BaCaTi2O6 (110) surface [P4/mmm] / r²SCAN (remark: may be polar) / γ_surf: 3.55 J m-2
rock-salt ZrN [Fm-3m] / r²SCAN / shear elastic modulus: 158 GPa / E-modulus: 396 GPa; vs measured: shear modulus 160 GPa, Young's modulus 510 GPa (fcc)